Computed values

Compound; Symmetry; Functional; Remark; Mass per unit volume [g cm⁻³]
monoclinic TiCaBaO4; P21/m; r2SCAN meta-GGA; elastically unstable; 4.08